Simulation summary

C17H16N4 (space group Pc) / r2SCAN+rVV10 shifted to the HSE06 gap / theoretical excess of the optical onset over the energy gap 0.07 eV / direct absorption edge (α = 10 μm⁻¹) 1.96 eV
Np3K4S8 (space group R-3m) / r2SCAN+rVV10 shifted to the HSE06 gap / theoretical excess of the optical onset over the energy gap 0.08 eV / direct absorption edge (α = 10 μm⁻¹) 3.58 eV / linear absorption coefficient (direct transitions, 589 nm) 0.00 per μm / theoretical maximum power conversion efficiency of a 0.5 μm thick solar cell from direct absorption 10.3 %
La3BO3N2 (space group Pnma) / r2SCAN shifted to the HSE06 gap / theoretical excess of the optical onset over the energy gap 1.03 eV / direct absorption edge (α = 10 μm⁻¹) 3.85 eV / linear absorption coefficient (direct transitions, 589 nm) 0.00 per μm / theoretical maximum power conversion efficiency of a 0.5 μm thick solar cell from direct absorption 3.8 %
TiPN3 (space group Amm2) / r2SCAN shifted to the HSE06 gap / theoretical excess of the optical onset over the energy gap 0.61 eV / direct absorption edge (α = 10 μm⁻¹) 2.87 eV / linear absorption coefficient (direct transitions, 589 nm) 0.68 per μm / theoretical maximum power conversion efficiency of a 0.5 μm thick solar cell from direct absorption 16.6 %
GeTe (space group Pmmn) / r2SCAN+rVV10 shifted to the HSE06 gap / theoretical excess of the optical onset over the energy gap 0.07 eV / direct absorption edge (α = 10 μm⁻¹) 0.91 eV / linear absorption coefficient (direct transitions, 589 nm) 170 per μm / theoretical maximum power conversion efficiency of a 0.5 μm thick solar cell from direct absorption 14.7 %
TaCaK5P4 (space group Cc) / r2SCAN+rVV10 shifted to the HSE06 gap / theoretical excess of the optical onset over the energy gap 0.17 eV / direct absorption edge (α = 10 μm⁻¹) 2.60 eV / linear absorption coefficient (direct transitions, 589 nm) 0.00 per μm / theoretical maximum power conversion efficiency of a 0.5 μm thick solar cell from direct absorption 16.8 %
C16H13N3 (space group P-1) / r2SCAN+rVV10 shifted to the HSE06 gap / theoretical excess of the optical onset over the energy gap 0.05 eV / direct absorption edge (α = 10 μm⁻¹) 2.71 eV / linear absorption coefficient (direct transitions, 589 nm) 0.00 per μm / theoretical maximum power conversion efficiency of a 0.5 μm thick solar cell from direct absorption 7.4 %
Tl4Sb2O5 (space group Cm) / r2SCAN shifted to the HSE06 gap / theoretical excess of the optical onset over the energy gap 0.50 eV / direct absorption edge (α = 10 μm⁻¹) 3.22 eV / linear absorption coefficient (direct transitions, 589 nm) 0.00 per μm / theoretical maximum power conversion efficiency of a 0.5 μm thick solar cell from direct absorption 4.3 %
Ca2NiPaO6 (space group C2/m) / r2SCAN+U shifted to the HSE06 gap / theoretical excess of the optical onset over the energy gap 0.11 eV / direct absorption edge (α = 10 μm⁻¹) 3.19 eV / linear absorption coefficient (direct transitions, 589 nm) 0.00 per μm / theoretical maximum power conversion efficiency of a 0.5 μm thick solar cell from direct absorption 11.7 %
In4SiS4 (space group Cc) / r2SCAN+rVV10 shifted to the HSE06 gap / theoretical excess of the optical onset over the energy gap 0.10 eV / direct absorption edge (α = 10 μm⁻¹) 1.43 eV / linear absorption coefficient (direct transitions, 589 nm) 25 per μm / theoretical maximum power conversion efficiency of a 0.5 μm thick solar cell from direct absorption 29.8 %
Ba3AsN (space group P63/mmc) / r2SCAN+rVV10 shifted to the HSE06 gap / theoretical excess of the optical onset over the energy gap 0.23 eV / direct absorption edge (α = 10 μm⁻¹) 2.07 eV / linear absorption coefficient (direct transitions, 589 nm) 11 per μm / theoretical maximum power conversion efficiency of a 0.5 μm thick solar cell from direct absorption 24.4 %
CrVSe3 (space group P21/m) / r2SCAN shifted to the HSE06 gap / theoretical excess of the optical onset over the energy gap 0.09 eV / direct absorption edge (α = 10 μm⁻¹) 1.55 eV / linear absorption coefficient (direct transitions, 589 nm) 37 per μm / theoretical maximum power conversion efficiency of a 0.5 μm thick solar cell from direct absorption 27.3 %